Ag2Au8Ga (space group C2/m, no. 12)
functional: r²SCAN
Fermi-level density of states: 0.27 per eV per atom

Ca2Pt4SnSb3 (space group P-4m2)
functional: r²SCAN
Fermi-level density of states: 0.48 per eV per atom

U3Np2PuN6 (space group C2/m, no. 12)
functional: r²SCAN
Fermi-level density of states: 0.56 per eV per atom

BaYPt10 (space group Pmmm, no. 47)
functional: r²SCAN
Fermi-level density of states: 0.65 per eV per atom

SrMgCu2Zn (space group Imm2, no. 44)
functional: r²SCAN
Fermi-level density of states: 0.49 per eV per atom

SrBiO3 (space group R-3c, no. 167)
functional: r²SCAN
Fermi-level density of states: 0.18 per eV per atom

NiPd4Pt (space group P2/m)
functional: r²SCAN
Fermi-level density of states: 1.09 per eV per atom

BiNb4Se8 (space group Imm2, no. 44)
functional: r²SCAN
Fermi-level density of states: 0.38 per eV per atom